With PET-OMAD-S (machine-learned potential), we obtain for rhombohedral lead zirconate (PbZrO3) (space group R3c, No. 161) a coefficient of linear expansion at 300 K averaged over the three principal axes of 11.16 10⁻⁶/K, an overall Grueneisen parameter (T = 300 K) of 1.438, a heat capacity Cp at 300 K of 107.55 J/(mol K) and an entropy at 298.15 K of 140.45 J/(mol K).
Calculations on orthorhombic HfPdSi (space group Pnma, No. 62) with PET-OMAD-S (machine-learned potential) yield a coefficient of linear expansion at 300 K averaged over the three principal axes of 8.877 10⁻⁶/K, an overall Grueneisen parameter (T = 300 K) of 1.841, a heat capacity Cp at 300 K of 69.21 J/(mol K) and an entropy at 298.15 K of 91.05 J/(mol K).